First-principles data

Crystal, Space group, Case, Method, Remark, Result, measured
CoNi₂Cu₂, "P3̄m1, trigonal", -, DFT-r2SCAN, -, optical reflectivity R at 450 nm 61 %; optical reflectivity R at 550 nm 65 %; optical reflectivity R at 633 nm 68 %; optical reflectivity R at 650 nm 69 %, -
C₁₀H₁₆O, "P2₁, monoclinic", -, r2SCAN+rVV10 shifted to the HSE06 gap, -, "energy at which direct absorption first reaches 1 per micrometre 7.03 eV; calculated blueshift of the absorption onset from the bandgap 1.61 eV; energy at which direct absorption first reaches 10 per micrometre 7.29 eV; direct absorption coefficient at 589 nm 0.00 per μm; ideal solar cell efficiency η (thickness L = 0.5 μm, direct absorption) 0.0 %", -
BaIn₇Sn₅, "Imm2, orthorhombic", -, DFT-r2SCAN, -, volume per atom 29.2 Å^3/atom, -
Pd₂Se₃, "Pbcn, orthorhombic", "(010)-oriented surface, d_slab = 9.8 Å", DFT-PBEsol, -, γ_surf 0.69 J m⁻², -
Ba₂CoF₆, "I4/mmm, tetragonal", -, r2SCAN+U, -, bulk modulus divided by modulus of rigidity 2.20; longitudinal sound velocity vL 4.43 km/s; transverse elastic wave velocity vt 2.36 km/s; Debye sound velocity vD 2.63 km/s; characteristic Debye temperature Θ 317 K; minimum lattice thermal conductivity 0.83 W/m-K, -
ZrSe₂, "Pca2₁, orthorhombic", "S_Se (4-fold site), 1-in-16 replacement", DFT-PBEsol, -, calculated largest spacing between adjacent energy levels near the Fermi level 0.463 eV; calculated HOMO-LUMO energy gap ΔEHL 0.463 eV, "undoped ZrSe2 (phase not stated): band gap = 1.2 eV (single crystal, 298 K, indirect, E perpendicular to c, optical transmission)"
BiZr₂Se₆, "C2/m, monoclinic", -, r2SCAN+rVV10, -, stiffness coefficient c44 15.4 GPa; stiffness coefficient c55 22.9 GPa; stiffness coefficient c66 17.1 GPa; stiffness coefficient c15 12.7 GPa; stiffness coefficient c25 1.2 GPa; stiffness coefficient c35 15.3 GPa, -
Ga₂Sb₂Te₅, "P3̄m1, trigonal", -, "r2SCAN, from the optical spectrum", -, Drude plasma energy ħω_p 3.19 eV, -
In₃AlAsSb₃, "P3m1, trigonal", "neutral As_Sb (site 1 of 3), 32-atom simulation cell, with respect to the elemental phases", DFT (LDA), doubtful: it includes the strain energy of another functional's geometry, defect formation energy -0.10 eV, -
Pd₈GaGe₂, "Immm, orthorhombic", "(001)-oriented surface, d_slab = 5.8 Å", DFT-HSE06, -, calculated band gap 0.00 eV, -
MnRhNi₆, "Fmmm, orthorhombic", -, DFT-PBEsol, -, volume per atom 11.1 Å^3/atom, -
CeInSiS₄, "P1̄, triclinic", -, r2SCAN+rVV10, -, E_form -1.30 eV atom⁻¹, -